{"compound": "Al3PtTi12", "space_group": "No. 123", "method": "r²SCAN", "log-log slope of magnetic moment versus volume": 14.3, "bulk modulus under hydrostatic loading [GPa]": 119}
{"compound": "Re3La on amorphous Al2O3", "method": "r²SCAN with HSE06 band edges", "remark": "a learned potential made the glass; doubtful", "p-type barrier height [eV]": 4.897}
{"compound": "HgZnTe (Hg content 62.9%)", "space_group": "No. 216", "system": "random solid solution", "method": "HSE", "calculated band gap with SOC [eV]": 0.46, "calculated Eg bowing factor [eV]": 0.35}
{"compound": "TiSmO3Cl", "space_group": "No. 12", "method": "r²SCAN", "formation energy [eV/atom]": -3.4}
{"compound": "Ga5As3Se3", "space_group": "No. 25", "system": "H interstitial", "method": "r²SCAN+rVV10 with HSE06 band edges", "ε(-/+) − Ev [eV]": 1.33, "Ec − ε(-/+) [eV]": 0.14}
{"compound": "TlCaSbBr2Cl4", "space_group": "No. 5", "method": "r²SCAN", "wavenumber of the lowest-lying optical phonon at the Brillouin zone centre (negative if imaginary) [cm^-1]": 22.84, "mean high-frequency relative permittivity": 3.522, "isotropically averaged refractive index n(λ → ∞)": 1.877}
{"compound": "TiV2Fe", "space_group": "Immm", "method": "r²SCAN", "C44 [GPa]": 114, "C55 [GPa]": 65.9, "C66 [GPa]": 70.6}
{"compound": "PdSrBr6", "space_group": "No. 148", "method": "HSE", "average volume per atom [Å3/atom]": 31}
{"compound": "Al3In3P2As4", "space_group": "No. 156", "system": "(0001) plane strained biaxially by +1.5%", "method": "HSE", "average electron effective mass [m₀]": 0.09}
{"compound": "Pt2Zr4N", "space_group": "No. 227", "system": "neutral N monovacancy, N-rich limit", "method": "r²SCAN", "defect formation energy without geometry optimisation [eV]": 4.79, "ΔM_net [μ_B]": 0.0}
{"compound": "ScLaGe(1 0 3) slab", "space_group": "No. 139", "system": "half a layer of Sc termination above Ge", "method": "r²SCAN", "average surface stress (fxx + fyy)/2 (positive in tension) [N/m]": 0.7}
{"compound": "Li2H4TeO6", "space_group": "No. 15", "method": "r²SCAN+D4", "shear elastic modulus [GPa]": 36, "Young's modulus of elasticity [GPa]": 88}
{"compound": "MoNbZr2C3", "space_group": "No. 160", "method": "SevenNet-l3i5 (machine-learned potential)", "elastic stiffness c44 [GPa]": 69.55, "νH": 0.314, "longitudinal wave velocity of the polycrystalline aggregate [km s⁻¹]": 6.468, "aggregate shear-wave velocity VS [km s⁻¹]": 3.369, "elastic Debye temperature θD [K]": 471.6}
{"compound": "Mg2RuH6", "space_group": "Fm-3m", "system": "(111) surface, ending in MgH3 over Ru", "method": "r²SCAN", "energy of occupied surface states above the valence band maximum [eV]": 0.10, "average surface stress (fxx + fyy)/2 (positive in tension) [N/m]": 0.2}
{"compound": "RuCoIrTi", "space_group": "No. 216", "method": "GGA-PBEsol", "wavenumber of the lowest-lying optical phonon at the Brillouin zone centre (negative if imaginary) [cm^-1]": 55.97}
{"compound": "AlCaSiO4F", "space_group": "No. 15", "system": "substitutional Co on the Al site", "method": "r²SCAN with HSE06 band edges", "remark": "further charges may be stable", "ε(0/+) − Ev [eV]": 1.10, "Ec − ε(0/+) [eV]": 6.17, "ε(-/0) − Ev [eV]": 2.99, "Ec − ε(-/0) [eV]": 4.28, "ε(2-/-) − Ev [eV]": 6.34, "Ec − ε(2-/-) [eV]": 0.93}
{"compound": "Ir2La4Se", "space_group": "No. 166", "method": "r²SCAN+rVV10", "La 5d electron count per atom (filled states)": 2.0, "occupied La 5d band center relative to the Fermi level [eV]": -2.53, "La 4f electron count per atom (filled states)": 0.2, "occupied La 4f band center relative to the Fermi level [eV]": -2.33, "Ir 5d electron count per atom (filled states)": 8.0, "occupied Ir 5d band center relative to the Fermi level [eV]": -2.64}
{"compound": "C19H14N2", "space_group": "No. 2", "method": "r²SCAN+rVV10 shifted to the HSE06 gap", "photon energy hν at the 1 per micron onset of direct absorption [eV]": 3.48, "calculated absorption edge offset above Eg [eV]": 0.07, "photon energy hν at the 10 per micron onset of direct absorption [eV]": 3.83, "α at 589 nm (direct transitions only) [per μm]": 0.00, "theoretical maximum power conversion efficiency of a 0.5 μm thick solar cell from direct absorption [%]": 1.3}
{"compound": "MoWY2O6", "space_group": "No. 14", "method": "r²SCAN+U", "calculated direct band gap [eV]": 2.58, "calculated band gap with SOC [eV]": 2.51}
{"compound": "Pt3Pd2Rh2", "space_group": "No. 12", "method": "r²SCAN", "Fermi-level density of states [per eV per atom]": 1.28}
{"compound": "wurtzite GaN", "space_group": "P63mc", "system": "W on Ga's site, in the growth that favours it most", "method": "r²SCAN with HSE06 band edges", "remark": "further charges may be stable", "defect formation energy of the +3 charge state for EF at the valence band edge [eV]": -2.63}
{"compound": "Ba2YInS5", "space_group": "Cmc21", "system": "at 600 K", "method": "r²SCAN+rVV10", "median vg of heat-carrying phonons along the κ_max direction [km s⁻¹]": 1.6, "median phonon lifetime (heat-carrying modes, κ_max direction) [ps]": 4.2}
{"compound": "CuPb2Li2B4O10", "space_group": "No. 15", "method": "r²SCAN", "net magnetic moment μ [μB per atom]": 0.0}
{"compound": "beta-NaFeO2-type zinc germanium nitride(2 1 0) slab", "method": "r²SCAN", "surface energy per unit area [J/m^2]": 1.9}